Simulation summary

orthorhombic Ni1 Pd2 Ti3 (Cmmm, No. 65) by r²SCAN => Curie–Weiss temperature 233 K
Cd2NiF6 (P42/mnm) by r2SCAN+U => Curie–Weiss temperature -1.7 K
trigonal F1 Fe1 K2 S2 (P3̄m1, No. 164) by r²SCAN => Curie–Weiss temperature -525 K
CsNaRuBr6 (C2) by r2SCAN+rVV10 => Curie–Weiss temperature -18 K
trigonal As1 Co1 O6 Sr1 (P312, No. 149) by r2SCAN+U => Curie–Weiss temperature -6.6 K
CuTi2O2(PO4)2 (P21/c) by r²SCAN => Curie–Weiss temperature -2.3 K
C6H10BaNiO11 (Cc) by r2SCAN+U+rVV10 => Curie–Weiss temperature -0.22 K
orthorhombic Ga2 La6 Sn1 (Immm, No. 71) by r²SCAN => Curie–Weiss temperature 10 K
orthorhombic Br9 Rb3 Ti2 (Cmc2₁, No. 36) by r2SCAN+U+rVV10 => Curie–Weiss temperature 6.5 K
tetragonal Cu1 Rh5 Zn4 (P4/mmm, No. 123) by r²SCAN => Curie–Weiss temperature 142 K
cubic F6 Fr2 K1 Mo1 (Fm3̄m, No. 225) by r2SCAN+U => Curie–Weiss temperature -1.1 K
Sc5Sn2 (C2/c) by r²SCAN => Curie–Weiss temperature 176 K
manganostibite (Mn₇SbO₈(AsO₄)) by r2SCAN+U => Curie–Weiss temperature -238 K
monoclinic Cl6 Cs1 Tl1 V1 (C2, No. 5) by r2SCAN+U+rVV10 => Curie–Weiss temperature 6.1 K
orthorhombic Cl2 Cu1 F2 K2 (Cmce, No. 64) by r2SCAN+U => Curie–Weiss temperature 21 K
trigonal Cl6 Li1 Mn1 Tl2 (P3̄m1, No. 164) by r²SCAN => Curie–Weiss temperature 231 K